Calculated properties

V8Ga4CN3 [P-3m1] was studied in r²SCAN, where its volume equals 11.6 Å³/atom.
Ba incorporated on the Ge sublattice (Ba_Ge) in zincblende GeSi (in the growth that favours it most) was studied in r2SCAN with HSE06 band edges (remark: further charges may be stable), where its formation energy with Fermi level in mid gap equals 5.05 eV.
CaB₂C₂ [No. 140] (at 300 K) was studied in r²SCAN, where its cubic forces at classical thermal displacements percent of harmonic equals 12, its four phonon percent of heat carrying phonons scattering equals 8 and its tunnelling percent of conductivity equals 1.
Hg₂TlNaSb₂ [No. 164] was studied in GGA-PBEsol, where its density equals 8.619 g/cm³, its mean distance to the nearest neighbour equals 2.986 Å, its lattice constant a equals 4.785 Å, its lattice constant c equals 8.473 Å and its mean distance from the Na site to its 12 nearest neighbours equals 3.373 Å.
Within r2SCAN+rVV10, ErNaCl₄ [No. 13] is found to have an energy of formation of -2.52 eV/atom.
PtCoO₂ [No. 166] was studied in r2SCAN+U, where its volume equals 10.3 Å³/atom.
MgKBO₃ [No. 15] was studied in GGA-PBEsol, where its mean electron mass equals 0.48 m_e.
NiCoV₂ [No. 139] was studied in OFR2, where its density equals 8.01 g/cm³ and its states at Fermi level equals 0.96 per eV per atom.
Within r²SCAN, RhCoTa₂ [No. 123] is found to have a reflectance (450 nm) of 52 %, a reflectance (550 nm) of 54 %, a reflectance (633 nm) of 58 % and a reflectance (650 nm) of 59 %.
Within r2SCAN+rVV10, SiAs2Se7 [P1] is found to have a volume of 29.0 Å³/atom.
AgAlTe2 [P-4m2] was studied in PET-OMat-S (machine-learned potential), where its lowest optical phonon at the zone centre (negative if imaginary) equals 41.87 cm⁻¹, its mean lattice thermal conductivity at 300 K equals 2.316 W/(m K), its lattice thermal conductivity across the c axis at 300 K equals 2.594 W/(m K), its lattice thermal conductivity along the c axis at 300 K equals 1.761 W/(m K) and its mean lattice thermal conductivity at 300 K with a single isotope of each element equals 2.332 W/(m K).
Within G0W0@HSE06 with spin-orbit coupling, antiperovskite SnCa₃O [No. 221] is found to have an inversion energy by G0W0 (negative if inverted) of 0.54 eV, a margin of the class by G0W0 of 0.54 eV and a lasting inversion energy by G0W0 of 0.54 eV.
AlN [No. 225] (carriers: holes, per-atom: 0.1) was studied in r²SCAN, where its superconducting temperature with 0.1 holes per atom in r2SCAN equals 0.0 K, its superconducting temperature by anisotropic theory with 0.1 holes per atom in r2SCAN equals 0.0 K, its electron-phonon coupling λ with 0.1 holes per atom in r2SCAN equals 0.27 and its logarithmic mean energy of the phonons that couple with 0.1 holes per atom in r2SCAN equals 44.2 meV.
Within r2SCAN+U, olivine CoMgSiO₄ is found to have an isochoric specific heat at 298 K of 0.687 J/(g K).
A (112)-oriented surface of Sr₃Li₄Ge₂N₆ [No. 12] was studied in r²SCAN, where its surface energy equals 0.84 J/m2.
zincospiroffite (Zn₂Te₃O₈) was studied in r²SCAN, where its electron density of states mass equals 5.8 m_e, its effective density of conduction states at 300 K equals 3.5e+20 per cm³, its distance to the next conduction band equals 0.00 eV, its hole mass equals 5.4 m_e, its hole density of states mass equals 13 m_e and its effective density of valence states at 300 K equals 1.1e+21 per cm³.
AgPd₂Co [No. 160] was studied in r²SCAN, where its magnetisation equals 0.50 T and its spin polarisation at Fermi level equals -66 %.
Within r2SCAN+rVV10, InCu₃Te₄ [No. 115] is found to have a reflectance (450 nm) of 20 %, a reflectance (550 nm) of 23 %, a reflectance (633 nm) of 20 % and a reflectance (650 nm) of 20 %.
CdEu₄STe₄ [No. 160] was studied in r²SCAN, where its density of states within about 0.2 eV of the Fermi level equals 1.158 states/eV per atom, its spin polarisation near the Fermi level equals 99.92 % and its largest spin moment on one atom equals 6.934 μB.
A missing O atom (V_O) in monoclinic TaRbO₃ (site 4i at 0.12 0 0.45) was studied in r2SCAN with HSE06 band edges, where its emission width at 300 K (hole capture at charge +1) equals 0.72 eV.
Within GGA-PBEsol, Mn₅WZr₄ [No. 123] (on the lattice of Ti4WMn5) (remark: doubtful) is found to have a largest spin moment on one atom of 0.431 μB.
Within r2SCAN-L, InNiIrMg [No. 216] is found to have a density of states within about 0.2 eV of the Fermi level of 0.490 states/eV per atom and a mean Fermi velocity of 4.940 10⁵ m/s.
Within r2SCAN+U shifted to the HSE06 gap, TiCr₄La₄BaO₁₅ [No. 65] is found to have a refractive index at 589 nm (along a) of 2.33, a refractive index at 589 nm (along b) of 2.34 and a refractive index at 589 nm (along c) of 2.31.
Within r²SCAN, FePd5 [P-62m] is found to have a percent change of axes for 1 percent of volume (a) of 0.33 and a percent change of axes for 1 percent of volume (c) of 0.33.